Computed values

rubidium cerium chloride RbCe2Cl6 (C2/c)
functional: HSE
largest absolute integrated magnetization in any Ce atomic sphere: 1.25 Bohr magnetons

C7H4BrN (P21/c)
functional: r2SCAN+rVV10
mean Bader atomic volume of carbon: 10.7 Å3
mean Bader atomic volume of hydrogen: 6.3 Å3
mean Bader atomic volume of nitrogen: 23.3 Å3
mean Bader atomic volume of bromine: 33.4 Å3

intermetallic Ti5WIr4 (P4/mmm)
functional: r²SCAN
3d-projected local density of states at the Fermi level per eV per titanium atom: 0.79
5d-projected local density of states at the Fermi level per eV per tungsten atom: 0.60
5d-projected local density of states at the Fermi level per eV per iridium atom: 0.71

yttrium rhodium oxide Y5Rh2O12 (C2/m)
functional: r²SCAN
g(E_F): 0.25 per eV per atom

scandium zirconium arsenide Sc5ZrAs6 (C2/m)
functional: r²SCAN
G-modulus: 65.8 GPa
Young's modulus (Y): 161 GPa
Poisson's ratio ν: 0.23
density: 5.19 g cm⁻³
K: 97.7 GPa
Ranganathan–Ostoja-Starzewski anisotropy index: 0.41

Ta2WSiC4 (P3m1), -0.8% biaxial strain in the (0001) plane
functional: HSE
minimum optical phonon frequency ω_min at the Γ point (imaginary modes negative): 57.10 cm⁻¹

magnesium mercury selenide Mg3Hg2Se5 (I-4m2)
functional: r2SCAN+rVV10
minimum Mg–Se interatomic distance: 2.56 angstrom
minimum Hg–Se interatomic distance: 2.65 angstrom

intermetallic BaY4In5 (P4/mmm)
functional: r²SCAN
formation energy from the elements: -0.59 eV atom⁻¹